First-principles data

K1 Mn1 Sb1 (P4/nmm, No. 129)
functional: r2SCAN+rVV10
square root of the per-axis mean-square displacement (MSD) of K at 0 K: 0.063 Å
square root of the per-axis mean-square displacement (MSD) of Mn at 0 K: 0.050 Å
square root of the per-axis mean-square displacement (MSD) of Sb at 0 K: 0.041 Å